Q: What does PBEsol+D3 give for BaAg2SnS2Te2 (space group C2) (remark: doubtful: it relaxed to a cell whose proportions differ from the given one's by over 8%)?
A: The cell volume per atom is 26.1 Å3/atom.

Q: What does r2SCAN give for RhNi<sub>2</sub>Se<sub>4</sub> (space group No. 74)?
A: The N(E<sub>F</sub>) is 0.48 per eV per atom.

Q: What does r²SCAN+rVV10 with HSE06 band edges give for the O<sub>N</sub> defect in MgN<sub>2</sub>H<sub>6</sub>Cl<sub>2</sub> (space group No. 12) (μ<sub>i</sub> fixed by the host's decomposition phases) (remark: The perfect crystal gains by a distortion that a defect or a carrier set off in another calculation, so it is probably unstable at 0 K, and these numbers are for the undistorted form)?
A: The formation energy in the +1 charge state with the Fermi level at the valence band maximum is -0.88 eV, the formation energy in the 0 charge state with the Fermi level at the valence band maximum is 3.26 eV and the formation energy in the -1 charge state with the Fermi level at the valence band maximum is 6.18 eV.

Task: estimate the r²SCAN+rVV10 result for GdKFr<sub>2</sub>At<sub>6</sub> (space group No. 225).
Answer: cell volume per atom 53.4 Å3/atom